DFT results

monoclinic Al7 Ga6 (space group C2/m) was studied in r2SCAN, where its unit cell volume (26 atoms) equals 456.6 Å³.
Within r2SCAN, tetragonal Ba1 Hf1 Nb1 O6 Pb1 (space group P4/nmm) is found to have a unit cell volume (20 atoms) of 277.7 Å³.
Within r2SCAN+rVV10, monoclinic Sb1 Se1 Te1 Tl1 (space group P2_1/m) is found to have a unit cell volume (8 atoms) of 243.0 Å³.
tetragonal La1 O4 Ta1 (space group I4_1/a) was studied in LDA, where its unit cell volume equals 321.3 Å³, its number of atoms in the cell equals 24 and its volume per atom equals 13.39 Å³.
Within PET-OMAD-S (machine-learned potential), K4ICl3 (space group Pm-3m) is found to have a unit cell volume of 274.0 Å³ and a number of atoms in the cell of 8.
Cs4P2Se9 (space group C2/c) was studied in r2SCAN+rVV10, where its unit cell volume equals 2077 Å³ and its number of formula units Z equals 4.
MnNb2O6 (space group Pbcn) was studied in r2SCAN+rVV10, where its unit cell volume (36 atoms) equals 416.2 Å³.
tetragonal Lu1 O6 Ti2 Y1 (space group P4/mmm) was studied in r2SCAN, where its unit cell volume (Z = 1) equals 114.1 Å³.